Simulation summary

Compound & Space group & Case & measured & Theory & Remark & Result \\
\hline
trigonal BaMg₅Bi₄ & P-3m1 & antisite magnesium on the barium sublattice, in the growth that favours it most & - & r²SCAN+rVV10 with HSE06 band edges & - & energy of formation for net charge 0 with the electron chemical potential at the VBM 0.26 eV \\
trigonal IrSF & P3m1 & - & - & vdW-DF-C09 & - & effective mass of electrons 1.08 m_0 \\
(10-10) hexagonal YPdSn surface & P-62m & YPdSn-terminated, with Sn beneath & - & DFT-r2SCAN & - & electron work function 3.90 eV \\
tetragonal Ca₂Pt₇AlSi₃ & I-4m2 & - & - & DFT-r2SCAN & metallic, and in good metals electrons carry most of the heat & Pugh's ratio B/G 2.73; longitudinal elastic wave velocity (vl) 4.48 km s⁻¹; vt 2.22 km s⁻¹; mean sound velocity vm 2.49 km s⁻¹; Debye temp. 288 K; theoretical minimum κL 0.75 W/m-K \\
VW2GeSi5 & Fmm2 & (100) surface, 6.8 Å film & - & DFT-PBEsol & - & mean distance to the closest neighbouring atom 2.539 angstrom; film thickness t from the outermost nuclear positions 4.785 angstrom; shortest interatomic distance 2.480 angstrom \\
P63/mmc Zr(0001) on P63/m Ca5P3O12F(0001) & - & - & - & r²SCAN+rVV10 with HSE06 band edges & this method failed a lab check: a barrier's change between two metals on one substrate & n-type SBH 2.87 eV; p-type SBH 4.67 eV \\
trigonal Fe₉Al₂Zn & P-3m1 & - & - & DFT-r2SCAN & - & heat of formation -0.11 eV/atom \\
orthorhombic KMgPO₄·H₂O & Pmn2₁ & - & - & DFT-r2SCAN & - & band gap pressure coefficient 126 meV/GPa; calculated change in band gap per unit volumetric strain -6.73 eV; calculated V(∂Eg^dir/∂V) -6.94 eV; K 53.2 GPa \\
monoclinic Y₂NiB₄O₁₀ & P2₁/c & - & - & r²SCAN+U & - & ⟨q_Bader⟩(Y) 2.29 e; ⟨q_Bader⟩(Ni) 1.31 e; ⟨q_Bader⟩(B) 2.43 e; ⟨q_Bader⟩(O) -1.56 e \\
monoclinic FeNiAs₄ & P2/m & - & - & DFT-r2SCAN & - & elastic modulus c11 253 GPa; elastic modulus c12 124 GPa; elastic modulus c13 50.7 GPa; elastic modulus c22 148 GPa; elastic modulus c23 59.9 GPa; elastic modulus c33 313 GPa \\
orthorhombic ZnAl₂P₂S & Pmn2₁ & face: (1 0 0) & - & a search for surface states (r²SCAN) & - & calculated combined extension of occupied and unoccupied surface states into the gap 0.28 eV; calculated in-gap extent of occupied surface states above the bulk VBM 0.00 eV; calculated in-gap extent of unoccupied surface states below the bulk CBM 0.28 eV \\
rhombohedral ordered AlP₀.₅Sb₀.₅ & R3m & +1.5% uniaxial strain along [0001] & - & DFT-PBEsol & without LO-TO splitting & maximum zone-center phonon frequency (no LO-TO splitting) 419 cm-1 \\
tetragonal SeO₂ & P4₂/mbc & -3.6% uniaxial strain along [100] & unstrained SeO2 (P42/mbc): refractive index 1.76 (at 589 nm) & r²SCAN+D3(BJ) & - & photon energy at which the absorption coefficient reaches 10 μm⁻¹ 4.374 eV; optical reflectance for 589 nm light 13.44 %; refractive index n (λ = 589 nm) 2.158; extinction coefficient κ (λ = 589 nm) 0.000; refractive index n (λ = 193 nm) 1.970; extinction coefficient κ (λ = 193 nm) 1.250 \\
rhombohedral CdZnTeSe & R3m & - & - & r²SCAN+rVV10 & - & ρ_calc 5.65 g/cc; formation energy ΔEcp relative to the most competing phases 32 meV per atom; atomization energy per atom 2.70 eV/atom \\
rhombohedral Ra₃Mn₂RuO₉ & R3m & - & - & r²SCAN+U shifted to the HSE06 gap & - & index of refraction at 589 nm for light polarized perpendicular to the c-axis 2.53; refractive index nc at 589 nm 2.85 \\
monoclinic Y₂Si₂O₇(110) covered by cubic InAs(110) & - & - & - & r²SCAN+rVV10 & - & work of separation 0.476 J m⁻²; minimum atom–atom distance between film and substrate 2.24 angstrom; interfacial dipole 0.494 eV \\
tetragonal AgGaSnSe₄ & I-4 & - & - & r²SCAN+rVV10 & - & Pugh's ratio B/G 2.18; longitudinal elastic wave velocity (vl) 3.21 km s⁻¹; vt 1.71 km s⁻¹; mean sound velocity vm 1.91 km s⁻¹; Debye temp. 190 K; theoretical minimum κL 0.41 W/m-K \\
orthorhombic Cs₂Li₁₄Pb₃O₁₄ & Immm & electrons as charge carriers & - & r²SCAN + SOC & - & max. power factor/τ (T = 300 K) 3.2 ×10¹⁰ W/(m K² s); max. power factor/τ (T = 600 K) 8.4 ×10¹⁰ W/(m K² s); max. power factor/τ (T = 900 K) 14 ×10¹⁰ W/(m K² s) \\
monoclinic Hf₂VSnS₈ & P2/m & - & - & optPBE-vdW & - & largest single-site spin moment (m_max) 1.037 μB \\
trigonal Mg₃Cd₃Se₄Te₂ & P3m1 & - & - & DFT-PBEsol & - & elastic stiffness coefficient c13 31.26 GPa; elastic stiffness coefficient c33 72.08 GPa; elastic stiffness coefficient c44 11.91 GPa; Voigt-Reuss-Hill Poisson ratio ν_VRH 0.358; longitudinal acoustic velocity (polycrystalline average) 3.717 km s⁻¹; transverse elastic wave velocity in the polycrystal 1.747 km s⁻¹ \\
orthorhombic ScPd₃Au₄ & Immm & - & - & DFT-r2SCAN & - & wavelength of the reflectance dip 720 nm; R_min at the reflectivity dip 53 % \\
1T-NbS₂ & - & - & - & GFN1-xTB (tight binding) & - & average DOS within approximately ±0.2 eV of the Fermi level 1.107 states/eV per atom; average band velocity magnitude at EF 2.080 10⁵ m/s \\
rhombohedral ScZrMnNi₃ & R3m & - & - & DFT-r2SCAN & - & distance between the nearest manganese and nickel atoms 2.45 angstrom; distance between the nearest scandium and nickel atoms 2.86 angstrom; distance between the nearest zirconium and nickel atoms 2.87 angstrom \\
monoclinic ordered HfS₁.₆Se₀.₄ & C2/m & 2D form, 2 layers & - & r²SCAN+rVV10 & - & surface ionization energy 6.41 eV \\
monoclinic La₇Rh₄Pd & Cm & - & - & DFT-r2SCAN & - & La 5d orbital occupancy per atom 2.0; centre of gravity of the occupied La 5d states with respect to the Fermi energy -2.03 eV; La 4f orbital occupancy per atom 0.2; centre of gravity of the occupied La 4f states with respect to the Fermi energy -2.10 eV; Rh 4d orbital occupancy per atom 8.4; centre of gravity of the occupied Rh 4d states with respect to the Fermi energy -2.52 eV \\
1T-ZrS₂ & - & hole carriers & - & r²SCAN + SOC & The undoped crystal's own electrons and holes change the coefficient by 10 μV/K or more up to 10¹⁸ per cm³ at 900 K, and the second set's often at heavier doping and lower temperature too. Those values hang on the gap, and on giving electrons and holes the same relaxation time. r2SCAN usually makes a gap too narrow. HSE06 gives these bands a gap of 1.66 eV & thermopower S with 1e+18 carriers/cm³ at 900 K 609 μV/K; thermopower S with 1e+19 carriers/cm³ at 900 K 499 μV/K; thermopower S with 1e+20 carriers/cm³ at 900 K 303 μV/K; thermopower S with 1e+21 carriers/cm³ at 900 K 134 μV/K \\
tetragonal La₂ScAl₂ & P4/mbm & - & - & DFT-r2SCAN & - & real part ε1 of the complex permittivity for 633 nm light -0.58; imaginary permittivity ε″ at 633 nm 15 \\
(001) monoclinic Sr₂PtI surface & P2₁/m & 9.0 Å film & - & DFT-PBEsol & - & electron work function 3.10 eV \\
trigonal NaPbInCl₆ & P-31c & - & - & r²SCAN + SOC & - & r²SCAN energy gap with spin-orbit interaction 3.22 eV \\
(0001) hexagonal Ta₂MnFe₃ surface & P6₃/mmc & - & - & DFT-r2SCAN & - & γ_surf 2.76 J m⁻² \\
trigonal La₉In₃C₂ & P-3m1 & - & - & DFT-r2SCAN & - & heat of formation -0.48 eV/atom \\
monoclinic Na₂Cr₂AsSe₆ & C2/m & - & - & DFT-HSE06 & - & calculated energy gap 0.50 eV \\